Simulation summary

When V3Te (space group Pm-3n) is calculated with DFT (r2SCAN), the bulk elastic modulus is 191 GPa.

We ran r2SCAN+rVV10 on CuLaSrTe3 (space group Pnma) and found that its V_zz(Sr) is -1.99 ×10²¹ V/m², its (V_xx − V_yy)/V_zz at the Sr site is 0.16, its absolute value of eQV_zz/h at the strontium nucleus is 14.7 MHz, its highest nuclear quadrupole resonance frequency of strontium is 2.44 MHz, its V_zz(La) is 1.37 ×10²¹ V/m² and its (V_xx − V_yy)/V_zz at the La site is 0.67.